Calculated properties

r2SCAN gives ordered BeZnTe<sub>0.5</sub>Se<sub>1.5</sub> [Pm] a theoretical smallest direct gap of 1.937 eV.
r2SCAN gives Si<sub>0.83</sub>Mg<sub>0.17</sub>O<sub>0.452</sub>N<sub>0.918</sub> glass (remark: a learned potential made the glass) a static dielectric constant of 8.434.